LiHfNO (space group Pmmn) by r2SCAN -> unit-cell volume (Z = 2) 84.62 Å³, volume per atom 10.58 Å³
Ta37As5Se12 (space group P4mm) by r2SCAN+rVV10 -> cell volume (Z = 1) 981.7 Å³
Hg2F5 (space group P-1) by r2SCAN -> cell volume V (Z = 2) 195.6 Å³
Cr3Ni (space group Pm-3n) by PBEsol -> cell volume (8 atoms) 87.53 Å³, volume per atom 10.94 Å³
Zn4O3S (space group I-42m) by PET-OMat-S (machine-learned potential) -> cell volume V (Z = 2) 224.4 Å³
Ti2MoAl (space group Fm-3m) by PET-OMAD-S (machine-learned potential) -> conventional cell volume 246.5 Å³, number of atoms in the cell 16
Mg2TiGeO6 (space group C2/m) by rigid-ion Morse (force field) -> cell volume (Z = 2) 194.8 Å³
SiGa (space group Amm2) by HSE06 -> unit cell volume (Z = 8) 269.2 Å³